Simulation summary

GGA-PBE gives monoclinic TaW2MoSi8 (tantalum tungsten molybdenum silicide) in P2/m a unit-cell volume (Z = 1) of 166.9 Å³.
SevenNet-0 (machine-learned potential) gives rhombohedral Ru-Co-Ni-Al compound RuCoNi2Al4 in R-3m a unit-cell volume (hexagonal axes) of 297.8 Å³, a number of atoms in the cell of 24 and a volume per atom of 12.41 Å³.
r²SCAN predicts that CeNpS4 in P4/mmm has a unit-cell volume (6 atoms) of 139.0 Å³ and a volume per atom of 23.16 Å³.
LDA predicts that cubic RbPbRhF6 (rubidium lead rhodium fluoride) in F-43m has a unit-cell volume of 492.6 Å³, a number of atoms in the cell of 36 and a volume per atom of 13.68 Å³.
AM05 predicts that orthorhombic Nb-Pd compound Nb5Pd in Cmmm has a unit-cell volume (12 atoms) of 205.3 Å³.
GGA-PBEsol predicts that trigonal AlGa3N4 (aluminum gallium nitride) in P3m1 has a unit-cell volume of 89.12 Å³ and a number of formula units Z of 1.
GGA-PBEsol gives orthorhombic Hg2CdTe3 (mercury cadmium telluride) in Imm2 a unit-cell volume of 412.6 Å³ and a number of formula units Z of 2.
SevenNet-l3i5 (machine-learned potential) predicts that orthorhombic YAgTe2 (yttrium silver telluride) in Pmm2 has a unit-cell volume (Z = 1) of 115.9 Å³.
MACE-MPA-0 (machine-learned potential) predicts that rhombohedral TaTiSi2 (tantalum titanium silicide) in R-3m has a unit-cell volume (hexagonal axes, 12 atoms) of 195.8 Å³ and a volume per atom of 16.32 Å³.
PW91 predicts that tetragonal ScNbO4 (scandium niobium oxide) in P-4m2 has a unit-cell volume of 64.80 Å³ and a number of atoms in the cell of 6.
GGA-PBEsol gives tetragonal RbAlH4 (rubidium aluminum hydride) in I-4m2 a unit-cell volume of 197.6 Å³ and a number of atoms in the cell of 12.
LDA gives rhombohedral Ba-Pd-Sn compound BaPdSn2 in R-3m a unit-cell volume (hexagonal axes) of 322.2 Å³ and a number of formula units Z of 3.
GGA-PBEsol gives monoclinic NaSbS2 in C2/c a unit-cell volume of 371.7 Å³ and a number of atoms in the cell of 16.
GGA-PBE gives orthorhombic Nb2Mo2Ge3Si5 in Amm2 a unit-cell volume of 359.2 Å³ and a number of atoms in the cell of 24.
PET-OMat-S (machine-learned potential) gives rhombohedral LiAlSe2 (lithium aluminum selenide) in R-3m a unit-cell volume (hexagonal axes) of 228.7 Å³ and a number of atoms in the cell of 12.
r2SCAN+rVV10 gives orthorhombic Cs-Tl-Bi compound CsTl3Bi2 in Cmmm a unit-cell volume of 445.8 Å³ and a number of formula units Z of 2.
r²SCAN gives orthorhombic SrPbO3 in Pnma a unit-cell volume (Z = 4) of 295.8 Å³ and a volume per atom of 14.79 Å³.
GGA-PBEsol predicts that cubic NaRhO2 (sodium rhodium oxide) in Fd-3m has a unit-cell volume of 683.6 Å³ and a number of formula units Z of 16.
GGA-PBEsol predicts that tetragonal WMoC (tungsten molybdenum carbide) in I-4m2 has a unit-cell volume of 145.9 Å³, a number of formula units Z of 4 and a volume per atom of 12.15 Å³.
r²SCAN gives monoclinic BaLa2I8 (barium lanthanum iodide) in C2/m a unit-cell volume (22 atoms) of 896.7 Å³.
optB86b-vdW gives γ-CuI in F-43m a unit-cell volume (8 atoms) of 218.5 Å³.
r²SCAN predicts that Y2IrO5 in C2/c has a unit-cell volume of 379.5 Å³, a number of formula units Z of 4 and a volume per atom of 11.86 Å³.
r²SCAN gives cubic Ni-Fe compound NiFe2 in Fm-3m a unit-cell volume of 165.1 Å³ and a number of atoms in the cell of 12.
GGA-PBE gives orthorhombic ZnSnPSb in Pmm2 a unit-cell volume (4 atoms) of 110.2 Å³ and a volume per atom of 27.56 Å³.
GGA-PBE gives trigonal TiMoCN in P3m1 a unit-cell volume of 41.33 Å³, a number of atoms in the cell of 4 and a volume per atom of 10.33 Å³.
optB88-vdW gives IrRhZnAl in F-43m a unit-cell volume of 219.7 Å³, a number of formula units Z of 4 and a volume per atom of 13.73 Å³.
r²SCAN gives monoclinic CuAg3Cd2Ge2S4Se4 in C2 a unit-cell volume of 760.4 Å³ and a number of formula units Z of 2.
rev-vdW-DF2 gives NaZn4P3 in R-3m a unit-cell volume (hexagonal axes, 24 atoms) of 445.9 Å³.
AM05 predicts that rhombohedral Ba3Sr3Sn2O2 (barium strontium tin oxide) in R-3m has a unit-cell volume (hexagonal axes) of 878.1 Å³, a number of formula units Z of 3 and a volume per atom of 29.27 Å³.
HSE gives orthorhombic Ba-Au-Ag-Sn compound BaAuAgSn2 in F222 a unit-cell volume (20 atoms) of 536.8 Å³.
LDA predicts that orthorhombic Co3NiSi8 (cobalt nickel silicide) in Pmmm has a unit-cell volume of 148.5 Å³, a number of formula units Z of 1 and a volume per atom of 12.38 Å³.
BLYP gives tetragonal Mg2PbGeSb4 in I-4 a unit-cell volume (16 atoms) of 599.9 Å³ and a volume per atom of 37.49 Å³.